| compound | space group | method | result |
|---|---|---|---|
| YRb3Cl6 | R-3 | HISS | unit cell volume (hexagonal axes) 1073 Å³; number of formula units Z 3 |
| VSnN2F2 | Pm | PBEsol | cell volume V (6 atoms) 73.83 Å³; volume per atom 12.31 Å³ |
| ZrS | P63/mmc | HSE06 | unit cell volume (4 atoms) 69.40 Å³ |
| Sc3InN4 | Cmmm | PBEsol | cell volume V 185.4 Å³; number of formula units Z 2 |
| Zr6Sc4KC9F2 | R-3m | r²SCAN+rVV10 | conventional cell volume (hexagonal axes, Z = 3) 881.1 Å³ |
| ZnAg2Sb | I4/mmm | r²SCAN+rVV10 | cell volume (Z = 2) 149.3 Å³; volume per atom 18.66 Å³ |
| Ir9Y2B6 | R-3m | r2SCAN | conventional cell volume (hexagonal axes, Z = 3) 703.8 Å³; volume per atom 13.80 Å³ |
| L10 CuNi | P4/mmm | MACE-MPA-0 (machine-learned potential) | unit-cell volume 22.93 Å³; number of atoms in the cell 2 |